[r²SCAN+rVV10] Ag2MgGeTe4 in I-42m, at 300 K: upper cut-off frequency enclosing 50% of the integrated spectral thermal conductivity κ(ω) for 100 nm grains = 37 cm-1, upper cut-off frequency enclosing 90% of the integrated spectral thermal conductivity κ(ω) for 100 nm grains = 88 cm-1